Computed values

orthorhombic InAsSe (Pnma, No. 62) was studied in Boltzmann equation in r2SCAN+rVV10, where its ratio of the best direction's lattice thermal conductivity to the worst's at 300 K by the Boltzmann equation in r2SCAN equals 11.78, its lattice thermal conductivity in its worst direction at 300 K by the Boltzmann equation in r2SCAN equals 0.93 W/(m K), its mean width of the phonons, as a share of their frequency, in r2SCAN with dispersion forces at 300 K equals 1.4 % and its mean lattice thermal conductivity at 300 K by the Boltzmann equation in r2SCAN equals 5.35 W/(m K). Within Boltzmann equation in r2SCAN, rhombohedral SrZrP$_{2}$ (R-3m, No. 166) (remark: without scattering by electrons; metallic, and in good metals electrons carry most of the heat; the lattice part leaves out scattering by electrons, so may be too high) is found to have a ratio of the best direction's lattice thermal conductivity to the worst's at 300 K by the Boltzmann equation in r2SCAN of 1.02, a lattice thermal conductivity in its worst direction at 300 K by the Boltzmann equation in r2SCAN of 9.08 W/(m K), a mean lattice thermal conductivity at 300 K by the Boltzmann equation in r2SCAN of 9.21 W/(m K) and a mean lattice thermal conductivity in r2SCAN at 300 K in grains of 20 nm of 3.79 W/(m K).